Computed values

Ga2Co4LaCa2 in C2/m by DFT (r2SCAN) => elastic tensor component C46 4.1 GPa
IrGd6I10 in P-1 by r2SCAN+rVV10 => occupied I 5p band center relative to the valence band maximum -4.11 eV
Sn2Hg3Cs2S8 in P-1, hole-type charge carriers by HSE06+SOC => maximum PF/τ at 300 K 7.6 ×10¹⁰ W/(m K² s), maximum PF/τ at 900 K 21 ×10¹⁰ W/(m K² s)
Ni2Y6Sb in Immm by DFT (r2SCAN) => DOS(EF) (with SOC) 0.83 per eV per atom